Computed values

amorphous Al$_{0.4286}$O$_{0.4286}$N$_{0.1429}$, chlorine replacing oxygen, mean over sites, Fermi level at the valence band's top, against Cl2 molecules and O2 molecules by HSE06 (remark: this method failed its lab check in oxides; a learned potential made the glass) => E$_f$ (q = +1) 1.65 eV
amorphous O$_{0.5714}$Al$_{0.2857}$Mg$_{0.1429}$, vacancy on the oxygen site, mean over sites, Fermi level at the valence band's top, against O2 molecules by r2SCAN (remark: the same calculation in HSE06 failed its lab check; a learned potential made the glass) => E$_f$ (q = +2) 0.86 eV, E$_f$ (q = +1) 3.86 eV, E$_f$ (q = 0) 6.42 eV, E$_f$ (q = -1) 10.96 eV, E$_f$ (q = -2) 15.24 eV
amorphous O$_{0.5714}$In$_{0.1429}$Ga$_{0.1429}$Zn$_{0.1429}$, platinum replacing indium, mean over sites, Fermi level at the valence band's top, against fcc Pt and tetragonal In by r2SCAN (remark: the same calculation in HSE06 failed its lab check; a learned potential made the glass) => E$_f$ (q = +1) 2.84 eV, E$_f$ (q = 0) 3.94 eV, E$_f$ (q = -1) 5.56 eV, E$_f$ (q = -2) 8.01 eV, E$_f$ (q = -3) 9.98 eV
amorphous La2Hf2O7, Cl on O's site, mean over sites, Fermi level at the valence band's top, against Cl2 molecules and O2 molecules by r2SCAN (remark: the same calculation in HSE06 failed its lab check; a learned potential made the glass) => E$_f$ (q = +1) -0.72 eV, E$_f$ (q = 0) 3.04 eV, E$_f$ (q = -1) 6.92 eV
amorphous O$_{0.75}$W$_{0.25}$, cerium replacing tungsten, mean over sites, Fermi level at the valence band's top, against fcc Ce and bcc W by r2SCAN (remark: the same calculation in HSE06 failed its lab check; a learned potential made the glass) => E$_f$ (q = 0) -0.86 eV, E$_f$ (q = -1) 0.74 eV, E$_f$ (q = -2) 1.23 eV, E$_f$ (q = -3) 3.72 eV
amorphous O$_{0.7143}$Ta$_{0.2857}$, carbon interstitial, mean over sites, Fermi level at the valence band's top, against graphite by r2SCAN (remark: the same calculation in HSE06 failed its lab check; a learned potential made the glass) => E$_f$ (q = +4) -6.55 eV, E$_f$ (q = +3) -3.36 eV, E$_f$ (q = +2) -2.14 eV, E$_f$ (q = +1) 0.99 eV, E$_f$ (q = 0) 3.92 eV, E$_f$ (q = -1) 6.92 eV